We ran r2SCAN on Gd2Zr2O7 pyrochlore and found that its E_above_hull is 19 meV per atom, its cohesive energy (E_coh) is 7.32 eV/atom and its density is 6.85 g/cc.
When triclinic thallium silver molybdenum bromide (TlAg2MoBr8) [P-1] is calculated with r2SCAN+U+rVV10, the electron effective mass is 1.90 m_e.
We ran r2SCAN on cubic uranium nickel boride (U2Ni21B6) [Fm-3m] and found that its μ_U is 0.48 μ_B.
We ran r2SCAN on the Mössbauer signal from 193Ir nuclei in orthorhombic Co-Ru-Ir compound CoRuIr [Cmcm] and found that its Ir isomer shift relative to Ir metal is 1.04 mm/s.
When tetragonal Cd-Ag compound Cd5Ag [P4/mmm] is calculated with optPBE-vdW, the theoretical bandgap is 0.0 eV.
When trigonal Fr4K2ICl5 [P-3m1] (external pressure of 6 GPa) is calculated with HSE06, the theoretical minimum direct band gap is 4.282 eV and the hole effective mass (harmonic mean over directions) is 1.109 m_e.
When Tl2AgZnF6 [I4/mmm] is calculated with r2SCAN, the E_above_hull is 48 meV per atom, the cohesive energy (E_coh) is 3.35 eV/atom, the density is 7.48 g/cc and the ΔEf with SOC is -1.929 eV/atom.
We ran r2SCAN on tetragonal calcium tungsten nitride (Ca3W2N6) [I4/mmm] and found that its bulk elastic modulus is 153 GPa.
We ran r2SCAN on trigonal Ca-Ti-Pt-Ga compound CaTiPt2Ga2 [P-3m1] and found that its closest Pt–Ga contact distance is 2.50 Å, its closest Ti–Pt contact distance is 2.82 Å and its closest Ca–Ga contact distance is 3.22 Å.
We ran r2SCAN on a random alloy of SrAg1.5Rh0.5Ge2 [I4/mmm] and found that its avg. NN spacing (Ag–Ge) is 2.66 Å and its avg. NN spacing (Rh–Ge) is 2.48 Å.
We ran r2SCAN on orthorhombic La-Pt-Zn compound La2Pt9Zn [Cmmm] and found that its mean net atomic charge of La from Bader analysis is 1.77 e, its mean net atomic charge of Pt from Bader analysis is -0.46 e and its mean net atomic charge of Zn from Bader analysis is 0.59 e.
When the cubic Ti-Pd-Zn-Al compound TiPdZnAl (110) surface [F-43m] (6.5 Å thick film) is calculated with PBEsol, the average DOS within approximately ±0.2 eV of the Fermi level is 0.720 states/eV per atom.